First-principles data

## Sn5GeSi3C (Cm, no. 8), pressurized to 0.5 GPa
r2SCAN results
lowest optical phonon frequency at Γ (imaginary shown as negative): 54.68 cm-1

## CrMnPt6 (P4/mmm), +2% biaxial strain in the (110) plane
PBEsol results
remark: doubtful
E_strain: 15.32 meV per atom

## V2O5 (Cc, no. 9), native O interstitial (O_i), in the growth regime where the defect forms most readily
r2SCAN with HSE06 band edges results
remark: further charges may be stable
E_form at the VBM (q = +1): 0.80 eV
E_form at the VBM (q = 0): 2.42 eV
E_form at the VBM (q = -1): 5.01 eV
E_form at the VBM (q = -2): 6.73 eV

## Y2ZnSi2 (C2/m, no. 12)
r2SCAN results
⟨V_Bader⟩(Y): 16.5 Å3
⟨V_Bader⟩(Zn): 19.3 Å3
⟨V_Bader⟩(Si): 25.0 Å3

## FrLi2H3 (Cmcm, no. 63)
r2SCAN shifted to the HSE06 gap results
long-wavelength refractive index: 1.67
electronic contribution to the dielectric constant: 2.80
refractive index at 589 nm: 1.72
long-wavelength birefringence: 0.012
double refraction for 589 nm light: 0.011
reciprocal dispersive power: 21

## Gd3ZnAlS7 (P63, no. 173), recoil-free γ-ray resonance absorption by gadolinium-155
r2SCAN results
Gd isomer shift relative to the SmPd3 source: 0.58 mm/s
Gd quadrupole interaction eQV_zz: -4.59 mm/s
electric field gradient Vzz at Gd: -10.4 ×10²¹ V/m²
(Vxx − Vyy)/Vzz at the Gd site: 0.16

## Ti4SnC2 (R-3m, no. 166)
r2SCAN results
net magnetization: 0.04 μB per atom

## Ag(C8H6ON4S)(PF6) (Cm, no. 8)
HSE06 results
calculated minimum vertical gap between the valence and conduction bands: 2.68 eV
calculated Eg (with SOC): 2.66 eV

## Ir3Si (I4/mcm), +4.5% biaxial strain in the (001) plane
r2SCAN results
D(E) averaged from about 0.2 eV below to about 0.2 eV above EF: 0.810 states/eV per atom
E_strain: 69.35 meV per atom
mean in-plane stress (negative in compression): 15.32 GPa

## BiIrTe (P213)
r2SCAN results
incompressibility: 120 GPa

## LaCuAuGe2 (I-4m2)
WC results
D(E) averaged from about 0.4 eV below to about 0.4 eV above EF: 0.274 states/eV per atom

## KNd(CO3)2 (Pmn21, no. 31)
HSE06 results
remark: 4f levels left out
calculated band-gap energy: 6.28 eV

## spinel Cu2GeO4
Boltzmann equation in r2SCAN+U results
remark: without scattering by spins
κL,max/κL,min at 300 K from the r²SCAN+U phonon BTE: 3.94
minimum over directions of the lattice thermal conductivity κl at 300 K from Boltzmann transport using r2SCAN with a Hubbard U correction: 6.47 W m⁻¹ K⁻¹
mean phonon thermal conductivity κph at 300 K calculated using r2SCAN with a Hubbard U correction: 19.16 W m⁻¹ K⁻¹

## Ta4W (R-3m, no. 166), uniaxial strain ε = -4.5% along [11-20]
r2SCAN results
a: 4.652 Å
c lattice constant: 14.40 Å
mass per unit volume: 17.36 g/cc
avg. NN distance rNN: 2.740 Å
distance from tantalum to the closest atom in its first coordination shell: 2.725 Å
largest Ta–ligand distance in the first coordination shell: 3.326 Å

## Ba5Ca2Nb3O15 (I4/m)
HSE06 results
magnitude of the largest O magnetic moment within atomic spheres: 0.21 μB

## PtC10N2H10Cl2 (P-1, no. 2)
r2SCAN+rVV10 shifted to the HSE06 gap results
direct optical absorption onset E_onset at 1 μm⁻¹: 3.88 eV
calculated optical absorption onset relative to Eg: 0.26 eV
direct optical absorption onset E_onset at 10 μm⁻¹: 4.15 eV
absorption coefficient at 589 nm from direct transitions: 0.00 per μm
ideal solar cell efficiency for a 0.5 μm thick absorber with direct absorption only: 0.3 %

## La impurity on the Ni site at the interface between NiSi0.5Ge0.5(010) and Si0.5Ge0.5(001), 1.62·10¹⁴ at./cm²
HSE06 results
remark: another sort of site lies lower; a nearly equal site gives another shift; an idealized interface; the same calculation in r2SCAN failed its lab check
n-type Schottky barrier height: 0.74 eV
p-type Schottky barrier height: 0.18 eV

## ScRh3 on Si(110)
r2SCAN with HSE06 band edges results
remark: this method failed its lab check
n-SBH: 0.61 eV
p-SBH: 0.51 eV

## C3H9ISn (P21/m, no. 11)
SG4 results
remark: doubtful: it includes the strain energy of another functional's geometry
formation energy: -0.15 eV atom⁻¹

## Ti2Co3Ni (R-3m, no. 166)
r2SCAN results
calculated band-gap energy: 0.00 eV

## 2H-WS2 (P63/mmc), holes
PBEsol on HSE06 bands results
conductivity effective mass along a at 300 K: 0.60 mₑ
conductivity effective mass along the c axis at 300 K: 0.73 mₑ

## K2Sn2Se5 (C2/c, no. 15)
r2SCAN+rVV10 results
centre of gravity of the occupied Se 4p states with respect to the top of the valence band: -1.74 eV

## BaRu2O6 (P-31m, no. 162)
PBEsol+U results
remark: without LO-TO splitting
highest phonon wavenumber at q = 0 (without LO–TO splitting): 647 cm-1

## BeB9O13(OH)3 (P1, no. 1)
r2SCAN results
shear modulus μ: 140 GPa
modulus of elasticity in tension: 319 GPa